formula; space group; method; result
monoclinic TiGa₂F₈; C2/m, No. 12; HSE06 hybrid DFT; conventional cell volume (22 atoms) 300.8 Å³
ZnSnBi2; I-42d; r²SCAN+rVV10; "conventional cell volume 545.1 Å³; number of formula units Z 4; volume per atom 34.07 Å³"